Simulation summary

Task: estimate the r²SCAN+rVV10 result for KGa2Cl7 (space group Pna21).
Answer: max. phonon frequency 423 cm⁻¹, highest longitudinal-optic mode frequency at the Brillouin zone centre 423 cm⁻¹, mean phonon frequency 167 cm⁻¹, θ<sub>D</sub> (from mean phonon frequency) 321 K, maximum phonon gap width Δω<sub>max</sub> 102 cm⁻¹ and vibrational energy at 0 K 31.1 meV atom⁻¹

Task: estimate the r²SCAN+rVV10 result for BiAgSrSe<sub>3</sub> (space group P2<sub>1</sub>/m, no. 11).
Answer: max. phonon frequency 184 cm⁻¹, highest longitudinal-optic mode frequency at the Brillouin zone centre 184 cm⁻¹, mean phonon frequency 104 cm⁻¹, θ<sub>D</sub> (from mean phonon frequency) 199 K, maximum phonon gap width Δω<sub>max</sub> 0 cm⁻¹ and vibrational energy at 0 K 19.3 meV atom⁻¹

Task: estimate the DFT-r2SCAN result for Bi<sub>3</sub>O<sub>4</sub>F (space group P2/c, no. 13).
Answer: max. phonon frequency 669 cm⁻¹, highest longitudinal-optic mode frequency at the Brillouin zone centre 661 cm⁻¹, mean phonon frequency 248 cm⁻¹, θ<sub>D</sub> (from mean phonon frequency) 476 K, maximum phonon gap width Δω<sub>max</sub> 24 cm⁻¹ and vibrational energy at 0 K 46.2 meV atom⁻¹

Q: What does DFT-r2SCAN give for La<sub>3</sub>B<sub>2</sub>N<sub>4</sub> (space group Immm, no. 71)?
A: The max. phonon frequency is 1067 cm⁻¹, the mean phonon frequency is 403 cm⁻¹, the θ<sub>D</sub> (from mean phonon frequency) is 774 K, the maximum phonon gap width Δω<sub>max</sub> is 143 cm⁻¹, the vibrational energy at 0 K is 75.0 meV atom⁻¹ and the specific heat at constant volume at 298 K is 0.329 kJ/(kg K).

Q: What does DFT-r2SCAN give for Zr<sub>2</sub>Se (space group Pnnm, no. 58)?
A: The max. phonon frequency is 249 cm⁻¹, the mean phonon frequency is 166 cm⁻¹, the θ<sub>D</sub> (from mean phonon frequency) is 318 K, the maximum phonon gap width Δω<sub>max</sub> is 0 cm⁻¹, the vibrational energy at 0 K is 30.8 meV atom⁻¹ and the specific heat at constant volume at 298 K is 0.270 kJ/(kg K).

Q: What does r²SCAN+rVV10 give for Zn<sub>2</sub>Ba<sub>2</sub>P<sub>3</sub> (space group C2/m, no. 12) (remark: may be too low, without LO-TO splitting)?
A: The max. phonon frequency is 407 cm⁻¹.

Task: estimate the DFT-r2SCAN result for Sc2Pd3Cu (space group P-3m1).
Answer: max. phonon frequency 264 cm⁻¹

Q: What does r²SCAN+U give for V<sub>2</sub>MnBaLi<sub>2</sub>O<sub>8</sub> (space group P-3, no. 147)?
A: The max. phonon frequency is 932 cm⁻¹, the highest longitudinal-optic mode frequency at the Brillouin zone centre is 924 cm⁻¹, the mean phonon frequency is 378 cm⁻¹, the θ<sub>D</sub> (from mean phonon frequency) is 726 K, the maximum phonon gap width Δω<sub>max</sub> is 278 cm⁻¹ and the vibrational energy at 0 K is 70.4 meV atom⁻¹.

Task: estimate the r²SCAN+rVV10 result for SnMnAg<sub>2</sub>Se<sub>4</sub> (space group Pmn2<sub>1</sub>, no. 31) (remark: may be too low, without LO-TO splitting).
Answer: max. phonon frequency 250 cm⁻¹

Task: estimate the r²SCAN+rVV10 result for In<sub>4</sub>GeSb<sub>2</sub>Te (space group I-42m, no. 121) (remark: may be too low, without LO-TO splitting).
Answer: max. phonon frequency 236 cm⁻¹

Task: estimate the r²SCAN+rVV10 result for SnPb<sub>3</sub>Te<sub>4</sub> (space group Pm-3m, no. 221) (remark: has imaginary modes; may be too low, without LO-TO splitting).
Answer: max. phonon frequency 113 cm⁻¹

Q: What does r²SCAN+U give for MnSr<sub>2</sub>SbO<sub>6</sub> (space group I4/m, no. 87)?
A: The max. phonon frequency is 757 cm⁻¹, the mean phonon frequency is 320 cm⁻¹, the θ<sub>D</sub> (from mean phonon frequency) is 614 K, the maximum phonon gap width Δω<sub>max</sub> is 42 cm⁻¹, the vibrational energy at 0 K is 59.5 meV atom⁻¹ and the specific heat at constant volume at 298 K is 0.446 kJ/(kg K).

Task: estimate the DFT-r2SCAN result for ZnMg<sub>5</sub>O<sub>6</sub> (space group C2/m, no. 12).
Answer: max. phonon frequency 696 cm⁻¹, highest longitudinal-optic mode frequency at the Brillouin zone centre 696 cm⁻¹, mean phonon frequency 379 cm⁻¹, θ<sub>D</sub> (from mean phonon frequency) 727 K, maximum phonon gap width Δω<sub>max</sub> 0 cm⁻¹ and vibrational energy at 0 K 70.5 meV atom⁻¹

Q: What does r²SCAN+rVV10 give for SrKPS<sub>4</sub> (space group Pnma, no. 62)?
A: The max. phonon frequency is 600 cm⁻¹, the highest longitudinal-optic mode frequency at the Brillouin zone centre is 600 cm⁻¹, the mean phonon frequency is 219 cm⁻¹, the θ<sub>D</sub> (from mean phonon frequency) is 421 K, the maximum phonon gap width Δω<sub>max</sub> is 125 cm⁻¹ and the vibrational energy at 0 K is 40.8 meV atom⁻¹.

Q: What does DFT-r2SCAN give for HfMnSi (space group Pnma) (remark: may be too low, without LO-TO splitting)?
A: The max. phonon frequency is 400 cm⁻¹.

Q: What does r²SCAN+rVV10 give for Sb<sub>2</sub>Se (space group P-3m1, no. 164) (remark: may be too low, without LO-TO splitting)?
A: The max. phonon frequency is 190 cm⁻¹.